{"compound": "NdO4Ta", "space_group": "P21/c, no. 14", "method": "DFT-r2SCAN", "unit cell volume (24 atoms) [Å³]": 318.0}
{"compound": "Lu4O4SeTe", "space_group": "P4/mmm, no. 123", "method": "rev-vdW-DF2", "conventional cell volume [Å³]": 173.5, "number of atoms in the cell": 10}
{"compound": "NbO", "space_group": "P4/nmm, no. 129", "method": "DFT (LDA)", "unit cell volume [Å³]": 44.52, "number of atoms in the cell": 4, "volume per atom [Å³]": 11.13}
{"compound": "AsBiTi2", "space_group": "R-3m, no. 166", "method": "DFT-HSE06", "cell volume V (hexagonal axes, 12 atoms) [Å³]": 237.3}
{"compound": "AlCaGaNi2", "space_group": "F222, no. 22", "method": "MACE-MPA-0 (machine-learned potential)", "volume of the conventional unit cell (Z = 4) [Å³]": 338.0}
{"compound": "BiKLi2", "space_group": "Pmmn, no. 59", "method": "DFT-PBE", "cell volume (8 atoms) [Å³]": 237.7}
{"compound": "LaPt2Al3", "space_group": "P6/mmm", "method": "DFT (LDA)", "volume of the conventional unit cell [Å³]": 107.6, "number of atoms in the cell": 6, "volume per atom [Å³]": 17.93}
{"compound": "Cr2Mo4O9", "space_group": "P-3c1, no. 165", "method": "DFT-HSE06", "unit cell volume [Å³]": 316.5, "number of formula units Z": 2, "volume per atom [Å³]": 10.55}
{"compound": "AuCaSbSr", "space_group": "F-43m, no. 216", "method": "DFT-HSE06", "unit cell volume (Z = 4) [Å³]": 459.3}
{"compound": "C2Na2", "space_group": "I41/acd, no. 142", "method": "DFT-r2SCAN", "cell volume (Z = 8) [Å³]": 565.8, "volume per atom [Å³]": 17.68}
{"compound": "Al3Cu2Nb", "space_group": "P4/mmm, no. 123", "method": "TM", "unit cell volume (6 atoms) [Å³]": 83.84}
{"compound": "Li2O2Sr", "space_group": "I41/amd, no. 141", "method": "LDA+U", "conventional cell volume (Z = 4) [Å³]": 256.6, "volume per atom [Å³]": 12.83}
{"compound": "Ru3As2", "space_group": "P-3m1", "method": "DFT-r2SCAN", "volume of the unit cell (Z = 1) [Å³]": 76.41}
{"compound": "Ni3OsPt4", "space_group": "I4/mmm, no. 139", "method": "BEEF-vdW", "remark": "doubtful", "cell volume V [Å³]": 223.5, "number of formula units Z": 2}
{"compound": "Br4GeMg4", "space_group": "P-43m, no. 215", "method": "DFT-PBEsol", "volume of the conventional unit cell (9 atoms) [Å³]": 261.6}
{"compound": "MoTa3", "space_group": "P4/nmm, no. 129", "method": "DFT-r2SCAN", "cell volume V [Å³]": 138.7, "number of formula units Z": 2, "volume per atom [Å³]": 17.34}
{"compound": "stannite CoCu2GeSe4", "method": "DFT-r2SCAN", "cell volume V (16 atoms) [Å³]": 341.4, "volume per atom [Å³]": 21.34}
{"compound": "ordered Ba0.8Sr0.2ZrO3", "space_group": "Cmmm, no. 65", "method": "DFT-PBE", "unit cell volume [Å³]": 749.5, "number of atoms in the cell": 50, "volume per atom [Å³]": 14.99}
{"compound": "CGe3Si2Sn2", "space_group": "Cmm2, no. 35", "method": "DFT (LDA)", "conventional cell volume [Å³]": 325.3, "number of atoms in the cell": 16, "volume per atom [Å³]": 20.33}
{"compound": "CuAlCr4S8", "space_group": "F-43m", "method": "SevenNet-0 (machine-learned potential)", "cell volume (56 atoms) [Å³]": 988.9, "volume per atom [Å³]": 17.66}
{"compound": "cubic CaO3Ti", "method": "revPBE", "volume of the conventional unit cell [Å³]": 59.49, "number of formula units Z": 1}
{"compound": "Zr2Ta", "space_group": "Cm", "method": "DFT-r2SCAN", "unit cell volume [Å³]": 257.6, "number of formula units Z": 4, "volume per atom [Å³]": 21.47}
{"compound": "InSn4", "space_group": "Ccce, no. 68", "method": "DFT (LDA)", "unit cell volume [Å³]": 536.3, "number of atoms in the cell": 20}
{"compound": "Rh2CoCuAl4", "space_group": "R-3m", "method": "PET-OMat-S (machine-learned potential)", "unit cell volume (hexagonal axes) [Å³]": 313.6, "number of formula units Z": 3, "volume per atom [Å³]": 13.07}
{"compound": "Br3Cd", "space_group": "C2, no. 5", "method": "DFT-r2SCAN", "remark": "doubtful: it relaxed to a cell whose proportions differ from the given one's by over 8%", "cell volume (Z = 4) [Å³]": 562.0}
{"compound": "AgAu2Lu3Pd6", "space_group": "C2/m, no. 12", "method": "DFT-r2SCAN", "unit cell volume [Å³]": 412.5, "number of atoms in the cell": 24, "volume per atom [Å³]": 17.19}
{"compound": "AuSbSn", "space_group": "F-43m, no. 216", "method": "DFT-HSE06", "unit-cell volume (12 atoms) [Å³]": 311.6, "volume per atom [Å³]": 25.96}
{"compound": "Ba2FeTaO6", "space_group": "P4/mmm", "method": "PET-OMat-S (machine-learned potential)", "cell volume V (Z = 1) [Å³]": 138.8}
{"compound": "B8LaThW2", "space_group": "Amm2, no. 38", "method": "DFT-r2SCAN", "cell volume V [Å³]": 275.2, "number of formula units Z": 2, "volume per atom [Å³]": 11.47}
{"compound": "Ag2HgSeSiTe3", "space_group": "Cm, no. 8", "method": "PET-OMat-S (machine-learned potential)", "unit cell volume (Z = 2) [Å³]": 495.4}
{"compound": "Ge2InScTe5", "space_group": "P3m1, no. 156", "method": "rev-vdW-DF2", "unit-cell volume (9 atoms) [Å³]": 262.4}
{"compound": "Al2BLaOs2", "space_group": "P4/mmm, no. 123", "method": "MS-PBEl", "volume of the unit cell (6 atoms) [Å³]": 100.6}